First-principles data

Calculations on La6Ge2Bi3Te (C2/m, #12) with r²SCAN+rVV10 yield a field gradient Vzz (Te) of -1.58 ×10²¹ V/m² and a field gradient's asymmetry (Te) of 0.52.

With r²SCAN+rVV10, we obtain for KNbH2Cl8 (P-1, #2) a volume of 24 Å³ per atom.

With r²SCAN+U shifted to the HSE06 gap, we obtain for Ra3Fe3TaSi2O14 (P321) an onset of direct absorption at 1 per μm of 4.30 eV, a calculated onset above band gap of 0.21 eV, an onset of direct absorption at 10 per μm of 4.58 eV, a direct absorption at 589 nm of 0.00 per μm and an efficiency of an ideal solar cell 0.5 μm thick by direct absorption of 0.0 %.

Calculations on the (110) surface of TiVO4 (C2/m) (ending in O over O and V, from the bulk band edges) with r²SCAN+U yield a surface electron affinity of 4.7 eV.

Calculations on Ca5V3O12(O2) (P63/m, #176) with r²SCAN (remark: In frozen waves, with the same functional and other k-points, the mode nearest to the one at 48 cm⁻¹ lies at 76, so that frequency is doubtful; In frozen waves, with the same functional and other k-points, the mode nearest to the one at 318 cm⁻¹ lies at 299, so that frequency is doubtful) yield a highest mode slope of 2.6 cm-1/GPa, a highest mode Gruneisen parameter of 0.12 and a bulk modulus of 61 GPa.

Calculations on Ba4YLu3O10 (C2, #5) with r²SCAN+D3(BJ)-ATM yield a mean electron mass of 0.53 electron masses.

With r²SCAN, we obtain for Pd2HfGa (P63/mmc) a field gradient Vzz (Pd) of -5.42 ×10²¹ V/m², a field gradient's asymmetry (Pd) of 0.00, a quadrupole coupling size (Pd) of 86.5 MHz, a highest NQR line (Pd) of 25.9 MHz, a field gradient Vzz (Hf) of -15.0 ×10²¹ V/m² and a field gradient's asymmetry (Hf) of 0.00.

With r²SCAN, we obtain for In5AlAs3Sb3 (P3m1, #156) a lowest optical phonon at the zone centre (negative if imaginary) of 25.67 cm⁻¹.